Compound  Space group  System  Functional  Result
CdNiBa₂  R3m  -  HSE06  volume per atom 39.9 Å3/atom
AgPS  Pnma  mobile electrons  HSE06 + SOC  maximum S²σ/τ at 300 K 22 ×10¹⁰ W/(m K² s); maximum S²σ/τ at 600 K 48 ×10¹⁰ W/(m K² s); maximum S²σ/τ at 900 K 70 ×10¹⁰ W/(m K² s)
FePt5  Amm2  -  r²SCAN  spontaneous magnetization 0.67 T; degree of spin polarisation at the Fermi energy -21 %
NiAuF6  C2/c  -  r2SCAN+U  closest Ni–F contact distance 1.92 Å; closest Au–F contact distance 1.95 Å
Mo₈W₃Nb  Cmmm  -  r²SCAN  DOS(E_F) 0.47 per eV per atom
La4IrGa3  Pmm2  -  r²SCAN  volume per atom 26.8 Å3/atom
Al₄Au₃PdY₂  P4̄m2  -  r²SCAN  DOS(E_F) 0.44 per eV per atom
Fe₅Hf₄Sc  P4/mmm  -  r²SCAN  closest Hf–Fe contact distance 2.64 Å; closest Sc–Fe contact distance 2.74 Å
Zn₂TeO₃F₂  Pnma  -  r²SCAN  density of states effective mass for electrons 5.2 m0; effective density of states for electrons at T = 300 K 3e+20 cm^-3; spacing of the two lowest CBs 0.00 eV; m_h 4.2 m0; DOS effective mass m*_DOS (holes) 12 m0; hole effective density of states (Nv) at 300 K 1e+21 cm^-3
PtSe  R3̄m  -  r2SCAN+rVV10  CIELAB lightness L* 80; CIELAB a* -4; CIELAB yellow-blue coordinate b* -5; colour coordinate C* (CIELAB) 6
Ir₂RuSc₃Ge₃  Amm2  193Ir Mössbauer parameters  r²SCAN  Ir IS vs. Ir metal -0.09 mm/s
La₆GeSb₂Te₃  C2/m  -  r2SCAN+rVV10  ⟨V_Bader⟩(La) 24.5 Å^3; ⟨V_Bader⟩(Ge) 38.7 Å^3; ⟨V_Bader⟩(Sb) 43.6 Å^3; ⟨V_Bader⟩(Te) 43.9 Å^3
MnYSi  P4/nmm  -  r²SCAN  volumetric mass density 4.93 g cm⁻³; energy relative to competing phases -15 meV atom⁻¹; E_coh per atom 4.68 eV atom⁻¹; density of states at the Fermi level 0.38 per eV per atom
RhSi₃P₃  P2₁  -  r²SCAN  second-order elastic constant C46 -2.2 GPa
Hf2ZrIrAu2Ga3  Amm2  -  r²SCAN  partial DOS of Hf 5d states at E_F per eV and Hf atom 0.58; partial DOS of Zr 4d states at E_F per eV and Zr atom 0.65; partial DOS of Ir 5d states at E_F per eV and Ir atom 0.28; partial DOS of Au 5d states at E_F per eV and Au atom 0.092; partial DOS of Ga 4s states at E_F per eV and Ga atom 0.009; partial DOS of Ga 4p states at E_F per eV and Ga atom 0.19
Cu5Zn7  C2/m  -  r²SCAN  hyperbolic bandwidth 0.00 eV; average interband ε₂ between 800 and 2500 nm 32